1. orthorhombic AgNa2AsS4 in Pmn2_1, no. 31: DFT-PBEsol (remark: doubtful) extinction coefficient at 589 nm 0.734